* MgBe2N2(0001) covered by V3B4(001): r²SCAN+rVV10 shortest interatomic distance across the interface 2.14 Å, dipole-induced potential shift at the interface 1.11 eV
* Bi2O2Te(103) covered by Au(111): r²SCAN+rVV10 shortest interatomic distance across the interface 2.43 Å, dipole-induced potential shift at the interface 0.885 eV
* P63/mmc Ti3Al(0001) on Fd-3m ZnRh2O4(111): r²SCAN+rVV10 shortest interatomic distance across the interface 1.89 Å, dipole-induced potential shift at the interface 1.00 eV
* P6/mmm TaB2(0001) on R-3m Sr2NI(0001): r²SCAN+rVV10 shortest interatomic distance across the interface 2.98 Å, dipole-induced potential shift at the interface 1.01 eV
* AlGa3N4(010) [wurtzite (11-20)] covered by LiPd(10-10): r²SCAN+rVV10 shortest interatomic distance across the interface 1.99 Å, dipole-induced potential shift at the interface 0.11 eV
* Cu2CdSnTe4(101) covered by PtCoO2(01-12): r²SCAN+rVV10 shortest interatomic distance across the interface 2.19 Å, dipole-induced potential shift at the interface 0.211 eV
* Fm-3m VH2(110) on Im-3 IrP3(110): r²SCAN+rVV10 shortest interatomic distance across the interface 1.82 Å, dipole-induced potential shift at the interface -0.478 eV
* LuPO4(110) covered by TiN(100): r²SCAN+rVV10 shortest interatomic distance across the interface 2.21 Å, dipole-induced potential shift at the interface -0.444 eV
* SrCaSn(101) covered by NiSi(011): r²SCAN+rVV10 shortest interatomic distance across the interface 2.60 Å, dipole-induced potential shift at the interface 2.11 eV
* K2SO4(100) covered by PtCoO2(0001): r²SCAN+rVV10 shortest interatomic distance across the interface 2.16 Å, dipole-induced potential shift at the interface 3.91 eV
* Fm-3m Al(110) on Cmcm TlI(001): r²SCAN+rVV10 shortest interatomic distance across the interface 2.83 Å, dipole-induced potential shift at the interface 0.17 eV
* Cu2O(110) covered by FeSi(110): r²SCAN+rVV10 shortest interatomic distance across the interface 1.71 Å